Computed values

r²SCAN + SOC run on Ag2CdGeTe2Se2 in C2 (remark: The undoped crystal's own electrons and holes change the coefficient by 10 μV/K or more up to 10¹⁹ per cm³ at 600 K and up to 10²⁰ at 900 K, and the second set's often at heavier doping and lower temperature too. Those values, of which some even have their sign reversed, hang on the gap, and on giving electrons and holes the same relaxation time. r2SCAN usually makes a gap too narrow. HSE06 gives these bands a gap of 0.67 eV) finished: relaxation-time-normalized electrical conductivity of the undoped crystal along its most conductive axis at 300 K = 0.0092 ×10¹⁸ per Ω m s, relaxation-time-normalized electrical conductivity of the undoped crystal along its most conductive axis at 600 K = 0.27 ×10¹⁸ per Ω m s, relaxation-time-normalized electrical conductivity of the undoped crystal along its most conductive axis at 900 K = 1.0 ×10¹⁸ per Ω m s, undoped σ/τ along the second-best conducting axis at 300 K = 0.0081 ×10¹⁸ per Ω m s, undoped σ/τ along the second-best conducting axis at 600 K = 0.26 ×10¹⁸ per Ω m s, undoped σ/τ along the second-best conducting axis at 900 K = 0.98 ×10¹⁸ per Ω m s
DFT-r2SCAN run on tetragonal TaNi2B2 (tantalum nickel boride) in I4/mmm, No. 139 finished: normalized volume derivative of the magnetic moment, (V/M)(dM/dV) = 3.25, hydrostatic bulk modulus = 297 GPa